MoN₂Nb (P6̄m2) / PET-OMat-S (machine-learned potential) / unit cell volume (4 atoms) 42.50 Å³
Sb₅TiY₄ (I4/m) / r2SCAN meta-GGA / unit cell volume 563.5 Å³ / number of atoms in the cell 20